Calculated properties

formula & space group & functional & result \\
\hline
SiO2 & P6422 & DFT-PBEsol & cell volume (9 atoms) 124.7 Å³ \\
AlRu3Ti2 & P4/mmm, tetragonal & DFT-r2SCAN & cell volume 84.18 Å³; number of atoms in the cell 6 \\
LuHf2Zr & Pmm2 & DFT-PBE & volume of the unit cell 95.26 Å³; number of formula units Z 1 \\
GeSi3 & P3m1, trigonal & DFT-PBEsol & cell volume 247.4 Å³; number of formula units Z 3 \\